Calculated properties

r2SCAN run on La3Cu4P4 (space group Immm) finished: plasma frequency ω_p = 2.62 eV, v_F,rms = 3.26 ×10⁵ m/s, ρλ = 26.3 ×10⁻¹⁶ Ω m², minimum unscreened plasma frequency = 2.28 eV, ħω_p (max) = 2.96 eV, ρ_0λ along the best axis = 19.6 ×10⁻¹⁶ Ω m²
r2SCAN+rVV10 run on SrCaBi (space group P4/nmm) finished: plasma frequency ω_p = 1.35 eV, v_F,rms = 4.44 ×10⁵ m/s, ρλ = 127 ×10⁻¹⁶ Ω m², minimum unscreened plasma frequency = 1.14 eV, ħω_p (max) = 1.69 eV, ρ_0λ along the best axis = 93.4 ×10⁻¹⁶ Ω m²
r2SCAN run on WSrN3 (space group P1), at 600 K finished: single-grain lattice thermal conductivity κ_l (a axis, 100 nm grain) = 3.7 W/m-K, intragranular κ_lat along the b axis (grain size 100 nm) = 2.1 W/m-K, phonon thermal conductivity in the c direction inside one 100 nm grain = 2.0 W/m-K
r2SCAN run on Al4InPt3La2 (space group P-4m2) finished: average Bader volume per La atom = 21.8 Å3, average Bader volume per Pt atom = 33.2 Å3, average Bader volume per In atom = 24.6 Å3, average Bader volume per Al atom = 9.0 Å3
r2SCAN+U run on MnSiO3 (space group P21/c), at 300 K finished: κ_ph ∥ a = 3.5 W/m-K, lattice thermal conductivity along [010] = 2.8 W/m-K, LTC along the c-axis = 5.5 W/m-K
r2SCAN run on Ag2SiS3 (space group P2_1/c) finished: VBM shift per unit temperature at room temperature excluding lattice expansion = 0.26 meV/K, shift of the valence band top due to zero-point vibrations in a fixed cell = 65 meV, valence band edge shift at room temperature (fixed lattice) = 122 meV
r2SCAN run on NbInSr2O6 (space group C2/m) finished: bandgap pressure coefficient α_P = 36.2 meV/GPa, calculated band gap volume deformation potential = -5.74 eV, calculated volume deformation potential of the minimum direct band gap = -5.74 eV, bulk modulus −V(∂P/∂V) = 158 GPa
r2SCAN+D3(BJ) run on VHf2Se3Te3 (space group Cm), freestanding sheet, 1 layer finished: cleavage energy = 0.3 J/m2
r2SCAN run on LiRb2PO4 (space group Cmc2_1) finished: EFG V_zz (Li) = 0.188 ×10²¹ V/m², asymmetry parameter of the electric field gradient at Li = 0.45, magnitude of C_Q(Li) = 0.182 MHz, frequency of the uppermost Li NQR line = 0.094 MHz, EFG V_zz (P) = 0.61 ×10²¹ V/m², asymmetry parameter of the electric field gradient at P = 0.00
HSE06 run on C15H20Cl2N2Ru (space group P-1) finished: calculated minimum vertical gap between the valence and conduction bands = 3.63 eV, calculated fundamental gap including spin–orbit effects = 3.58 eV
PBEsol run on Y6Ru4ZnCd (space group P4/mmm), 1 + 1 superlattice finished: formation enthalpy = -0.3 eV per atom
SevenNet-0 (machine-learned potential) run on Sc2TeSe3 (space group P-4m2) finished: lowest optical-branch frequency at the BZ center (negative for an imaginary mode) = 52.14 cm^-1
r2SCAN run on TaTiMg2N4 (space group P2/m) finished: D(E_F) with spin-orbit interaction = 0.25 per eV per atom, cohesive energy per atom with spin-orbit coupling (SOC) = 5.78 eV per atom
r2SCAN+rVV10 with HSE06 band edges run on C20H10F2N2O2 (space group P-1), oxygen-site vacancy, in equilibrium with the phases into which the crystal would decompose (remark: Its formation energy is below zero at every Fermi level, so either the crystal takes up this defect in bulk, or a competing phase that would limit it isn't listed) finished: defect formation energy with E_F halfway between the VBM and CBM = -0.30 eV
r2SCAN + spin-orbit coupling run on Li4GeO4 (space group Cmcm), p-type carriers finished: S at carrier concentration 1e+18 cm⁻³ and T = 900 K = 883 uV/K, S at carrier concentration 1e+19 cm⁻³ and T = 900 K = 685 uV/K, S at carrier concentration 1e+20 cm⁻³ and T = 900 K = 487 uV/K, S at carrier concentration 1e+21 cm⁻³ and T = 900 K = 290 uV/K
r2SCAN run on Zn3Cu (space group Pmmn) finished: calculated band gap = 0.0 eV